Computed values

According to r2SCAN with HSE06 band edges, the point defect v_{Ti} in SrCaTi2O6 (strontium calcium titanium oxide) (Pmc21, no. 26) has an E(2+/+) - E_VBM of 1.26 eV, an E_CBM - E(2+/+) of 2.62 eV, an E(+/0) - E_VBM of 1.26 eV, an E_CBM - E(+/0) of 2.62 eV, an E(0/4−) - E_VBM of 1.43 eV and an E_CBM - E(0/4−) of 2.44 eV.
At the r2SCAN+SOC level, electron carriers in Rb3(CO3)F (R-3c, no. 167) shows a thermoelectric power at 900 K and a carrier density of 1e+18 cm⁻³ of -553 μV K⁻¹, a thermoelectric power at 900 K and a carrier density of 1e+19 cm⁻³ of -356 μV K⁻¹ and a thermoelectric power at 900 K and a carrier density of 1e+20 cm⁻³ of -171 μV K⁻¹.
At the r2SCAN level, AgGaSeS(110) (I212121, no. 24) (terminated by Se over AgGa, from the bulk band edges) shows a surface electron affinity χ of 4.6 eV.
According to r2SCAN, the Ti-Ni-Au compound TiNiAu2 (Pmmn, no. 59) has a stiffness matrix element C44 of 48.8 GPa, a stiffness matrix element C55 of 46.8 GPa and a stiffness matrix element C66 of 42.3 GPa.
According to vdW-DF3-opt2, FeSi (iron monosilicide) (Pm-3m, no. 221) ((111) in-plane biaxial strain of +1%) (remark: doubtful: the k-mesh, or the interpolation on it, may be too coarse) has a density of electronic states g(E) within roughly 0.2 eV on either side of the Fermi level of 0.356 states/eV per atom and a ⟨v_F⟩ of 1.659 10⁵ m/s.
At the SevenNet-0 (machine-learned potential) level, Mg4Pt2InAl (P-6m2) (remark: without LO-TO splitting) shows a highest-frequency Γ mode without LO–TO splitting of 288 cm^-1.
According to r2SCAN, the Co-Ni-Zn compound CoNiZn2 (P4/mmm, no. 123) has a L* (CIELAB colour) of 78, an a* coordinate in CIELAB color space of 2, a CIELAB b* of 9 and a chroma (C*_ab) of 9.
According to r2SCAN+U, LuNpO4 (P4/mmm) has an absolute value of the spin moment μ_S at the Np site (SOC included) of 1.78 μB and a net spin magnetisation including spin-orbit coupling of 1.89 μB per formula unit.
According to r2SCAN, NbO(PO4) (niobium oxide phosphate) (Pna21, no. 33) (remark: without LO-TO splitting) has a highest-frequency Γ mode without LO–TO splitting of 1219 cm^-1.
At the r2SCAN level, AcCm3N4 (Amm2, no. 38) shows a net spin magnetisation including spin-orbit coupling of 20.46 μB per formula unit.
According to r2SCAN, Sr2PtAmO6 (strontium platinum americium oxide) (P21/c, no. 14) has an Am atomic magnetic moment μ(Am) of 4.56 μB.
Experimentally, Tm (P63/mmc) has a Debye temperature of 200 K (0 K, from elastic constants). According to HSE06, hcp thulium (P63/mmc, no. 194) (remark: perhaps far from converged in the k-mesh) has a T_Debye of 208 K.
According to r2SCAN, the Mn-Ag-Au compound MnAgAu6 (Amm2, no. 38) has a ⟨V_Bader⟩(Mn) of 11.7 Å^3, a ⟨V_Bader⟩(Ag) of 15.8 Å^3 and a ⟨V_Bader⟩(Au) of 18.5 Å^3.
According to r2SCAN, Ti6Ni16Si7 G-phase has a Ti 3d orbital occupancy per atom of 2.9, a band center ε_3d − E_F of occupied Ti states of -2.06 eV, a Ni 3d orbital occupancy per atom of 8.9, a band center ε_3d − E_F of occupied Ni states of -2.47 eV, a Si 3p orbital occupancy per atom of 3.3 and a band center ε_3p − E_F of occupied Si states of -4.56 eV.
At the r2SCAN level, cubic Laves phase CaNi2 shows a Curie temperature T_C of 84 K, a T_MF of 95 K, a paramagnetic Curie–Weiss temperature of 95 K and an energy width of the spin-wave spectrum of 332 meV.
According to r2SCAN, Os in contact with 3C-SiC(110) has an interface energy per unit area of 2.98 J/m^2.
At the r2SCAN level, Sr3Th2PuN6 (strontium thorium plutonium nitride) (C2/m, no. 12) shows a formation energy relative to the convex hull of 18 meV/atom, an atomization energy per atom of 5.55 eV per atom, a density of 8.23 g/cm^3 and a formation energy with SOC of -1.460 eV per atom.
According to MS-PBEl, the Sr-Mg-Cu compound Sr2MgCu (Cmmm, no. 65) has a theoretical electronic band gap of 0.0 eV.
According to r2SCAN+rVV10, a film of YOF(0001) on hexagonal BN(0001) has a work of separation per unit area of 0.312 J/m^2, a smallest cross-interface atomic separation of 2.92 angstrom and an interface dipole of 0.0426 eV.
According to r2SCAN, the Nb-W-Mo compound Nb4WMo5 (P4/mmm, no. 123) has a theoretical fundamental gap including spin–orbit effects of 0.00 eV.
According to r2SCAN, a (11-20) slab of Y-Pt-Al compound YPt2Al (P63/mmc, no. 194) has a work function φ of 3.9 eV.
According to r2SCAN+U+rVV10, RbCaMnBr5 (rubidium calcium manganese bromide) (C2/c, no. 15) has a m_e* at 10° from the ab-plane normal of 1.4 m_0, a m_e* at 10° from a of 1.7 m_0 and an electron effective mass along [010] of 1.9 m_0.
According to HSE06, CsCaSbCl6 (P312, no. 149) ((0001) in-plane biaxial strain of +0.5%) has a V/N of 37 Å³/atom.
According to r2SCAN, the Sc-Ag-Al compound Sc12AgAl3 (P4/mmm, no. 123) has an interstitial electron count per f.u. of 1.73.